Computed values

When Cu4Cd2SiGeS8 in No. 6 is calculated with r2SCAN meta-GGA, the unit cell volume is 311.2 Å³ and the number of formula units Z is 1.

We ran r2SCAN meta-GGA on LiHf4B6 in No. 187 and found that its unit cell volume (Z = 1) is 134.3 Å³ and its volume per atom is 12.21 Å³.